Simulation summary

With DFT-PBE, we obtain for Ni2MgSn (Fm-3m) a volume of the unit cell (16 atoms) of 236.0 Å³.
Calculations on Ba4Zr3O10 (I4/mmm) with DFT-PBEsol yield a unit-cell volume of 524.8 Å³ and a number of formula units Z of 2.
Calculations on Au4InSn3 (Pmm2) with optPBE-vdW yield a volume of the conventional unit cell (8 atoms) of 192.9 Å³.
Calculations on AgInSn2 (P-6m2) with DFT-r2SCAN yield a unit cell volume (8 atoms) of 208.3 Å³ and a volume per atom of 26.04 Å³.
With r2SCAN+rVV10, we obtain for Cs4SrBr6 (R-3c) a unit cell volume (hexagonal axes, Z = 6) of 2790 Å³ and a volume per atom of 42.28 Å³.
With DFT-r2SCAN, we obtain for A-type Y2O3 (P-3m1) a unit cell volume of 67.65 Å³, a number of formula units Z of 1 and a volume per atom of 13.53 Å³.
With DFT-PBEsol, we obtain for Zr6GeBi2 (P-6) a volume of the conventional unit cell (9 atoms) of 199.0 Å³.
With DFT-r2SCAN, we obtain for Rb2KMoO3F3 (R3) a cell volume V (hexagonal axes) of 534.6 Å³ and a number of formula units Z of 3.
Calculations on Cu with DFT-PBEsol yield a cell volume (4 atoms) of 44.82 Å³.
Calculations on SmCuAl (P-62m) with DFT-r2SCAN yield a unit-cell volume of 178.1 Å³ and a number of formula units Z of 3.
Calculations on ε-Cu3Sn (Pmmn) with PET-OMat-S (machine-learned potential) yield a volume of the unit cell (8 atoms) of 115.7 Å³.
Calculations on Y2AuTe (Cmcm) with DFT-r2SCAN yield a volume of the unit cell (16 atoms) of 428.0 Å³ and a volume per atom of 26.75 Å³.
With DFT-r2SCAN, we obtain for MoB (I4_1/amd) a unit cell volume (16 atoms) of 164.6 Å³ and a volume per atom of 10.29 Å³.
With SevenNet-0 (machine-learned potential), we obtain for YAuP2 (I-4m2) a volume of the unit cell (Z = 2) of 160.6 Å³ and a volume per atom of 20.08 Å³.
With PET-OMat-S (machine-learned potential), we obtain for Co3In2O8 (C2/m) a unit-cell volume of 279.4 Å³, a number of formula units Z of 2 and a volume per atom of 10.75 Å³.
With DFT (LDA), we obtain for GaAlSbAs (Cm) a conventional cell volume of 203.4 Å³ and a number of atoms in the cell of 8.
With PET-MAD-S 1.6 (machine-learned potential), we obtain for BaCuGe2 (Cmcm) a conventional cell volume of 359.8 Å³ and a number of formula units Z of 4.
With DFT-r2SCAN, we obtain for Mn2Fe3Al3 (Immm) a conventional cell volume of 209.9 Å³ and a number of atoms in the cell of 16.
Calculations on CsAlTe2 (I-42d) with DFT-HSE06 yield a unit cell volume of 645.4 Å³ and a number of formula units Z of 4.
Calculations on Nb3CN2 (P-3m1) with MACE-MPA-0 (machine-learned potential) yield a cell volume (6 atoms) of 66.85 Å³.
Calculations on LaIrGa6 (P4/mmm) with DFT-r2SCAN yield a unit cell volume of 150.9 Å³, a number of atoms in the cell of 8 and a volume per atom of 18.86 Å³.
With DFT-PBEsol, we obtain for HfPd (P2_1/m) (remark: doubtful: it relaxed to a cell whose proportions differ from the given one's by over 8%) a volume of the conventional unit cell of 72.38 Å³ and a number of atoms in the cell of 4.
Calculations on In3GaN4 (I-42m) with DFT-r2SCAN yield a unit cell volume of 231.0 Å³ and a number of formula units Z of 2.
With DFT-PBEsol, we obtain for alpha-NiS (P6_3/mmc) a cell volume V (Z = 2) of 50.95 Å³ and a volume per atom of 12.74 Å³.
Calculations on ZnHPTeO6 (P2_1) with vdW-DF-cx yield a unit cell volume of 234.0 Å³ and a number of formula units Z of 2.
Calculations on Ba2AuO2Cl (R-3m) with TM yield a unit-cell volume (hexagonal axes) of 459.8 Å³ and a number of atoms in the cell of 18.
Calculations on 1T-TiS2 with r2SCAN+D3(BJ) yield a unit cell volume of 57.15 Å³ and a number of atoms in the cell of 3.
With DFT-r2SCAN, we obtain for Fe5Si (Immm) a unit cell volume (Z = 4) of 273.8 Å³.
With MACE-MPA-0 (machine-learned potential), we obtain for Sr2TiRuS6 (I4/m) a unit-cell volume of 415.9 Å³, a number of formula units Z of 2 and a volume per atom of 20.80 Å³.
Calculations on La2PAs (R-3m) with DFT-r2SCAN yield a unit cell volume (hexagonal axes) of 345.8 Å³ and a number of atoms in the cell of 12.
With PET-OMAD-S (machine-learned potential), we obtain for Mo3Ag (P4/mmm) a conventional cell volume (Z = 1) of 62.58 Å³ and a volume per atom of 15.65 Å³.
Calculations on rock salt SnSe (Fm-3m) with DFT-PBEsol yield a unit cell volume (Z = 4) of 209.6 Å³.